PBEsol+DMFT predicts that LaFeC [P4/nmm, #129] has an electronic specific heat coefficient C$_{el}$/T of 10.137 mJ/(mol K²).